{"compound": "Rb₃Ag₂CaBr₉", "space_group": "P-3m1", "method": "r2SCAN+rVV10", "worst-axis ρ_0λ [×10⁻¹⁶ Ω m²]": 231}
{"compound": "Ca3Pt8Ge", "space_group": "R3m", "method": "r2SCAN", "worst-axis ρ_0λ [×10⁻¹⁶ Ω m²]": 16.9}
{"compound": "Tl₂PuSnSe₄", "space_group": "P2/m", "method": "r2SCAN+rVV10", "worst-axis ρ_0λ [×10⁻¹⁶ Ω m²]": 267}
{"compound": "Y₂AuGa₈", "space_group": "P4/mmm", "method": "r2SCAN", "worst-axis ρ_0λ [×10⁻¹⁶ Ω m²]": 24.0}
{"compound": "Ca2CoPt3Si4", "space_group": "P-4m2", "method": "r2SCAN", "worst-axis ρ_0λ [×10⁻¹⁶ Ω m²]": 44.8}
{"compound": "SrAu4In2Al", "space_group": "R-3m", "method": "r2SCAN", "worst-axis ρ_0λ [×10⁻¹⁶ Ω m²]": 53.5}
{"compound": "Mn₂C", "space_group": "Pbcn", "method": "r2SCAN", "worst-axis ρ_0λ [×10⁻¹⁶ Ω m²]": 19.7, "spin polarization of the current [%]": 32}
{"compound": "Ag₃Ni₃PdO₈", "space_group": "C2/m", "method": "r2SCAN+U", "worst-axis ρ_0λ [×10⁻¹⁶ Ω m²]": 97.5, "spin polarization of the current [%]": -45}
{"compound": "Au2InSn", "space_group": "Pm", "method": "r2SCAN", "worst-axis ρ_0λ [×10⁻¹⁶ Ω m²]": 12.6}
{"compound": "CaCu₆Ge₂", "space_group": "P4/mmm", "method": "r2SCAN", "worst-axis ρ_0λ [×10⁻¹⁶ Ω m²]": 17.4}
{"compound": "YCuAg₂", "space_group": "Cmcm", "method": "r2SCAN", "worst-axis ρ_0λ [×10⁻¹⁶ Ω m²]": 24.7}
{"compound": "LaRuPF", "space_group": "P4/nmm", "method": "r2SCAN", "worst-axis ρ_0λ [×10⁻¹⁶ Ω m²]": 73.5, "spin polarization of the current [%]": 7}
{"compound": "Y₂TiNi₃Ge₄", "space_group": "P-4m2", "method": "r2SCAN", "worst-axis ρ_0λ [×10⁻¹⁶ Ω m²]": 132}
{"compound": "LaNiZn₂Ga", "space_group": "P4/mmm", "method": "r2SCAN", "worst-axis ρ_0λ [×10⁻¹⁶ Ω m²]": 33.4}
{"compound": "ScMg₂Pd₂Zn", "space_group": "Pmc2₁", "method": "r2SCAN", "worst-axis ρ_0λ [×10⁻¹⁶ Ω m²]": 16.9}
{"compound": "Zr5In", "space_group": "P-62m", "method": "r2SCAN", "worst-axis ρ_0λ [×10⁻¹⁶ Ω m²]": 24.8}
{"compound": "Ba₄Sr₃", "space_group": "I4/mmm", "method": "r2SCAN", "worst-axis ρ_0λ [×10⁻¹⁶ Ω m²]": 78.5, "spin polarization of the current [%]": 30}
{"compound": "Ca3Y", "space_group": "R-3m", "method": "r2SCAN", "worst-axis ρ_0λ [×10⁻¹⁶ Ω m²]": 55.0}
{"compound": "Sc₃InB₄", "space_group": "Pmmm", "method": "r2SCAN", "worst-axis ρ_0λ [×10⁻¹⁶ Ω m²]": 21.9}
{"compound": "Eu₂RhAl₄Ge₂", "space_group": "I4/mmm", "method": "r2SCAN", "worst-axis ρ_0λ [×10⁻¹⁶ Ω m²]": 175}
{"compound": "PdAg₃", "space_group": "I4/mmm", "method": "r2SCAN", "worst-axis ρ_0λ [×10⁻¹⁶ Ω m²]": 11.0}
{"compound": "LaCe2Cu2Al7", "space_group": "R-3m", "method": "r2SCAN", "worst-axis ρ_0λ [×10⁻¹⁶ Ω m²]": 32.1}
{"compound": "Sc₂CoAl₃", "space_group": "P6₃/mmc", "method": "r2SCAN", "worst-axis ρ_0λ [×10⁻¹⁶ Ω m²]": 66.2, "spin polarization of the current [%]": 3}
{"compound": "BaNbAs", "space_group": "P4/nmm", "method": "r2SCAN+rVV10", "worst-axis ρ_0λ [×10⁻¹⁶ Ω m²]": 160}
{"compound": "Ag₅ZnAl₆", "space_group": "C2/m", "method": "r2SCAN", "worst-axis ρ_0λ [×10⁻¹⁶ Ω m²]": 14.7}
{"compound": "AgAuZn", "space_group": "Cm", "method": "r2SCAN", "worst-axis ρ_0λ [×10⁻¹⁶ Ω m²]": 9.92}
{"compound": "WRh₈", "space_group": "I4/mmm", "method": "r2SCAN", "worst-axis ρ_0λ [×10⁻¹⁶ Ω m²]": 8.54}
{"compound": "PtCu₄Au₃", "space_group": "I4/mmm", "method": "r2SCAN", "worst-axis ρ_0λ [×10⁻¹⁶ Ω m²]": 10.9}
{"compound": "YPu₄O₁₀", "space_group": "I4/m", "method": "r2SCAN+U", "worst-axis ρ_0λ [×10⁻¹⁶ Ω m²]": 99.5, "spin polarization of the current [%]": 100}
{"compound": "Zr5Zn4Al", "space_group": "P4/mmm", "method": "r2SCAN", "worst-axis ρ_0λ [×10⁻¹⁶ Ω m²]": 49.5}
{"compound": "NbS", "space_group": "Cm", "method": "r2SCAN", "worst-axis ρ_0λ [×10⁻¹⁶ Ω m²]": 145}
{"compound": "AuSe2", "space_group": "P21/m", "method": "r2SCAN", "worst-axis ρ_0λ [×10⁻¹⁶ Ω m²]": 350}